First-principles data

According to PBEsol+DMFT at 600 K with a fixed double counting, paramagnetic, Ti6Mo2Mn11 (P-6m2) (double counting: fixed, bands: pbesol, kelvin: 600) has a paramagnet's gap by DMFT of 0.0 eV, a mass enhancement by DMFT of 1.82, an electronic heat capacity coefficient γ by DMFT, per formula unit of 168.9 mJ/(mol K²), a paramagnet's largest lasting local moment along one axis by DMFT of 0.90 μB and a largest instantaneous local moment along one axis by DMFT of 2.27 μB.
According to r2SCAN+DMFT at 600 K with a fixed double counting, paramagnetic, Cr2Hg2C (P-3m1, #164) (double counting: fixed, bands: r2scan, kelvin: 600) has a paramagnet's gap by DMFT of 0.0 eV, a paramagnet's largest lasting local moment along one axis by DMFT of 1.02 μB and a largest instantaneous local moment along one axis by DMFT of 2.26 μB.
At the r2SCAN+DMFT at 600 K with a fixed double counting, paramagnetic level, MoMn (Pm-3m, #221) (double counting: fixed, bands: r2scan, kelvin: 600) shows a paramagnet's gap by DMFT of 0.0 eV, a mass enhancement by DMFT of 1.44, an electronic heat capacity coefficient γ by DMFT, per formula unit of 9.5 mJ/(mol K²), a paramagnet's largest lasting local moment along one axis by DMFT of 0.62 μB and a largest instantaneous local moment along one axis by DMFT of 1.96 μB.